DFT (r2SCAN) run on hexagonal C₂Hf₄SeTe [P6̄m2] finished: unit cell volume = 133.6 Å³, number of formula units Z = 1
r2SCAN+SOC run on trigonal BaCd₂SrZn₂ [P3̄m1] finished: volume of the conventional unit cell = 175.3 Å³, number of formula units Z = 1